According to r2SCAN, Ir2CuZn8 in Immm, no. 71 has an interband ε2 (3 eV) of 11 and an interband ε2 (5 eV) of 7.6.
According to r2SCAN, Co3CuAl4 in P4/mmm, no. 123 has an interband ε2 (0.5 eV) of 68, an interband ε2 (0.75 eV) of 39, an interband ε2 (1 eV) of 34, an interband ε2 (1.25 eV) of 25, an interband ε2 (1.5 eV) of 20 and an interband ε2 (2 eV) of 14.
At the r2SCAN level, Tm2Ni12P7 in P-6, no. 174 shows an interband ε2 (0.5 eV) of 92, an interband ε2 (0.75 eV) of 47, an interband ε2 (1 eV) of 41, an interband ε2 (1.25 eV) of 28, an interband ε2 (1.5 eV) of 20 and an interband ε2 (2 eV) of 14.
According to r2SCAN, Tb2CuGe6 in Amm2, no. 38 has an interband ε2 (0.5 eV) of 75, an interband ε2 (0.75 eV) of 71, an interband ε2 (1 eV) of 52, an interband ε2 (1.25 eV) of 35, an interband ε2 (1.5 eV) of 30 and an interband ε2 (2 eV) of 23.